DFT results

Within the study of doping limits (r2SCAN+rVV10, against HSE06's band edges), Li6ZnGeSi2Te2Se8 (P21) is found to have a n-type doping limit below the conduction-band bottom of 0.93 eV, a p-type doping limit above the valence-band top of 0.88 eV and a lower doping limit of 0.88 eV.